{"compound": "a-(Al2O3)0.199(Ta2O5)0.043(TeO2)0.758", "method": "r2SCAN+rVV10", "remark": "a learned potential made the glass", "amorphous limit of thermal conductivity (Cahill–Pohl) at 300 K [W/(m K)]": 0.70, "Cahill-Pohl minimum thermal conductivity at high temperature [W/(m K)]": 0.74, "P-wave velocity V_P [km/s]": 3.71, "S-wave velocity [km/s]": 2.15}
{"compound": "amorphous Hf50Si23Lu14Al13 oxide", "method": "r2SCAN+rVV10", "remark": "a learned potential made the glass", "amorphous limit of thermal conductivity (Cahill–Pohl) at 300 K [W/(m K)]": 0.92, "Cahill-Pohl minimum thermal conductivity at high temperature [W/(m K)]": 1.0, "P-wave velocity V_P [km/s]": 4.73, "S-wave velocity [km/s]": 2.58}
{"compound": "a-Hf0.58Sc0.23Si0.14Al0.05O0.744N0.744", "method": "r2SCAN+rVV10", "remark": "a learned potential made the glass", "amorphous limit of thermal conductivity (Cahill–Pohl) at 300 K [W/(m K)]": 1.0, "Cahill-Pohl minimum thermal conductivity at high temperature [W/(m K)]": 1.2, "P-wave velocity V_P [km/s]": 5.43, "S-wave velocity [km/s]": 2.83}
{"compound": "a-(Al2O3)0.569(HfO2)0.374(Nb2O5)0.057", "method": "r2SCAN+rVV10", "remark": "a learned potential made the glass", "amorphous limit of thermal conductivity (Cahill–Pohl) at 300 K [W/(m K)]": 1.2, "Cahill-Pohl minimum thermal conductivity at high temperature [W/(m K)]": 1.5, "P-wave velocity V_P [km/s]": 6.32, "S-wave velocity [km/s]": 3.41}
{"compound": "amorphous Si68C22O10 at 2.239 g/cm³", "method": "r2SCAN+rVV10", "remark": "a learned potential made the glass", "amorphous limit of thermal conductivity (Cahill–Pohl) at 300 K [W/(m K)]": 1.2, "Cahill-Pohl minimum thermal conductivity at high temperature [W/(m K)]": 1.4, "P-wave velocity V_P [km/s]": 7.63, "S-wave velocity [km/s]": 4.83}